First-principles data

Formula & Space group & Case & Functional & Result & expt. \\
\hline
C10H8Br2Fe & P2_1 & under 4 GPa & HSE06+D3(BJ) & theoretical smallest direct gap 4.969 eV & - \\
NbTl3S4 & I-43m & - & AM05 & theoretical smallest direct gap 2.458 eV & optical gap = 2.5 eV (optical transmittance edge) \\
Cu2LiNa2FrP2 & C2/m & under 1 GPa & DFT-HSE06 & theoretical smallest direct gap 1.217 eV; median energy of the optical transitions 3.837 eV & - \\
CaHgO2 & R-3m & +1.5% uniaxial strain along [11-20] & DFT-HSE06 & theoretical smallest direct gap 4.302 eV; energy relative to the unstrained cell 0.772 meV/atom; uniaxial stress, positive in tension 1.156 GPa & - \\